formula & space group & system & theory & result \\
\hline
RuW4Nb2Ta & R-3m & - & GAM & mean density of states in a window of roughly ±0.2 eV centred on EF 0.588 states/eV per atom \\
Re2RaO8 & P-3m1 & - & r2SCAN+rVV10 & hole effective mass mh* in the (001) plane 37 mₑ; hole effective mass along the c axis 2.1 mₑ \\
In3Pt3Zr2Hf & Amm2 & - & PET-OMAD-S (machine-learned potential) & ΔEf -0.80 eV/atom \\
W4ZnCu3O16 & P1 & - & r²SCAN & bulk elastic modulus 123 GPa \\
C20H13Cl2N3 & P-1 & - & HSE & calculated E_gap 3.92 eV \\
GaBiAg2Se4 & C2/m & on the lattice of Ag2BiInSe4 & GGA-PBEsol & calculated E_gap 0.00 eV \\
HfZrO4 & Pc & F on O's site next to W on Hf's site, an ordered alloy & r²SCAN & (2+/3+) charge transition level above the VBM 2.27 eV; (+/2+) charge transition level above the VBM 2.54 eV; (0/+) charge transition level above the VBM 3.71 eV; (−/0) charge transition level above the VBM 3.87 eV \\
CaBaB2O5 & P21/c & - & r²SCAN & minimum boron–oxygen bond distance d_min 1.35 Å; minimum calcium–oxygen bond distance d_min 2.32 Å; minimum barium–oxygen bond distance d_min 2.62 Å \\
ErTlTe2 & R-3m & - & r2SCAN+rVV10 & elastic modulus c11 67.3 GPa; elastic modulus c12 17.8 GPa; elastic modulus c13 25.9 GPa; elastic modulus c33 60.9 GPa; elastic modulus c44 30.3 GPa; elastic modulus c14 13.1 GPa \\
Th2SbON & I-4m2 & - & r²SCAN & electron band mass 0.66 mₑ \\
Al4ZnCu3Y2 & P-4m2 & - & r²SCAN & CIELAB lightness 70; a* 3; CIE b* -7; CIE 1976 a,b chroma 7 \\
alpha-boron & R-3m & - & r2SCAN shifted to the HSE06 gap & calculated energy difference ΔE (absorption onset minus band gap) 1.25 eV; E_onset (direct absorption, α = 10/μm) 3.77 eV; α at 589 nm (direct transitions only) 0.00 per μm; η_max of an ideal 0.5 μm thick solar cell (direct transitions only) 1.5 % \\
CrFePd14 & P4/mmm & - & r2SCAN+SOC & magnetic anisotropy energy density -0.39 MJ/m³; magneto-crystalline anisotropy energy E_MCA -0.29 meV per magnetic atom; spin part of the magnetisation 0.16 T \\
SrInF6 & Fm-3m & - & GGA-PBEsol & ΔEf -2.58 eV/atom \\
ordered Hg0.8Cd0.2Se0.8Te0.2 & Imm2 & - & MACE-MPA-0 (machine-learned potential) & lowest zone-centre optic mode frequency (negative when imaginary) 19.69 cm-1 \\
(112)-oriented Ir2ErLa surface & P4/mmm & - & GGA-PBEsol & surface formation energy 1.22 J/m2 \\
ordered SrCo3Al1.5Ga0.5 & P-6m2 & - & GGA-PBEsol & ΔEf -0.12 eV/atom \\
LaIr2–4H-SiC (000-1) interface & - & - & r²SCAN & interface energy per unit area 1.13 J/m2 \\
bismuth tellurobromide (BiTeBr) & P63mc & - & r2SCAN+rVV10 & Bi-site Vzz 2.90 ×10²¹ V/m²; electric field gradient asymmetry η at the bismuth nucleus 0.00; absolute value of eQV_zz/h at the bismuth nucleus 29.6 MHz; position of the highest-frequency peak in the bismuth NQR spectrum 4.93 MHz; Te-site Vzz -5.18 ×10²¹ V/m²; electric field gradient asymmetry η at the tellurium nucleus 0.00 \\
Ni3PdCr2P3 & Amm2 & - & r²SCAN & magnetic moment per atom 0.59 Bohr magnetons per atom \\
MnNb2Ta2 & I4/mmm & neutral missing niobium atom (v_Nb), 25-atom cell & r²SCAN & mean density of states in a window of roughly ±0.4 eV centred on EF 0.826 states/eV per atom \\
Sn3ZnIr4Sr2 & P-4m2 & - & r²SCAN & hyperbolic bandwidth 0.00 eV; average interband contribution to Im(ε) in the 800–2500 nm range 36 \\
Pt3RhNb12 & Pmmm & - & r²SCAN & Nb 4d PDOS at EF (states/eV/Nb atom) 1.17; Rh 4d PDOS at EF (states/eV/Rh atom) 0.63; Pt 5d PDOS at EF (states/eV/Pt atom) 0.61 \\
B2 ruthenium aluminide & Pm-3m & +0.8% biaxial strain in the (110) plane & TASK & mean density of states in a window of roughly ±0.2 eV centred on EF 0.717 states/eV per atom; Fermi-surface average of vF 6.157 10⁵ m/s \\